Calculations on tetragonal Fe₇SnN₂ (I4̄2m) with r2SCAN, from the Fermi surface yield a mean plasma frequency of 1.58 eV.